First-principles data

| Compound | Space group | Case | Method | Longest Pt bond length in the first coordination shell [Å] | Lattice strain Δd/d0 of the (001) planes [%] |
|---|---|---|---|---|---|
| MnPt7 | Cmmm | (001) plane strained biaxially by -0.75% | PBEsol | 2.824 | 0.965 |